| formula | symmetry | functional | distance to the convex hull [meV/atom] | energy of cohesion [eV atom⁻¹] | DOS at the Fermi level [per eV per atom] | bare Sommerfeld coefficient [mJ/(mol K²)] | D_calc [g/cm^3] |
|---|---|---|---|---|---|---|---|
| Ca3RhGa2 | Pnma | r2SCAN meta-GGA | 38 | 3.44 | 0.60 | 8.52 | 3.89 |